DFT (r2SCAN) gives In3BP4 (Amm2, No. 38) a cell volume V of 350.7 Å³ and a number of atoms in the cell of 16.
PBE+D4 gives Na4SrSe2F2 (P4/mmm, No. 123) a unit-cell volume (9 atoms) of 250.7 Å³.
DFT (r2SCAN) predicts that In4Al2NSb5 (Pm, No. 6) has a volume of the unit cell (Z = 1) of 351.6 Å³.
hybrid DFT (HSE06) gives La2B3C (Imm2, No. 44) a conventional cell volume of 153.1 Å³ and a number of formula units Z of 2.
r2SCAN+rVV10 gives Hg2Cd3Cl10 (R-3m, No. 166) a conventional cell volume (hexagonal axes) of 1435 Å³, a number of formula units Z of 3 and a volume per atom of 31.89 Å³.
GAM predicts that URuGa5 (P4/mmm) (remark: not the ground state; doubtful) has a conventional cell volume of 130.7 Å³, a number of atoms in the cell of 7 and a volume per atom of 18.68 Å³.
r2SCAN+rVV10 predicts that PdHfS4 (P-3m1, No. 164) has a unit-cell volume of 123.3 Å³, a number of formula units Z of 1 and a volume per atom of 20.55 Å³.
DFT-PBE predicts that In4Ga4P5As3 (P1, No. 1) has a unit cell volume of 394.0 Å³ and a number of formula units Z of 1.
r2SCANh gives AlB15As8P8 (C2, No. 5) a cell volume V of 837.1 Å³ and a number of atoms in the cell of 64.
DFT (r2SCAN) gives NiCu2 (P-3m1, No. 164) a cell volume V (3 atoms) of 33.06 Å³.
r2SCAN+rVV10 predicts that KInS2 (C2/c, No. 15) has a unit cell volume (64 atoms) of 1775 Å³.
DFT (r2SCAN) gives Y2InS (P63/mmc, No. 194) a volume of the unit cell of 201.9 Å³ and a number of formula units Z of 2.
HSE06+D3 gives orthorhombic GeSe a cell volume V of 185.9 Å³ and a number of atoms in the cell of 8.
PBE+rVV10L predicts that rhombohedral WS2 has a unit cell volume (hexagonal axes, Z = 3) of 165.0 Å³.
PET-OMAD-S (machine-learned potential) gives Ag2HgGeTeS3 (P1, No. 1) a volume of the conventional unit cell of 194.4 Å³ and a number of atoms in the cell of 8.
DFT (r2SCAN) predicts that ordered ZnP0.5Sb0.25As1.25 (Cm, No. 8) has a unit cell volume (24 atoms) of 539.0 Å³.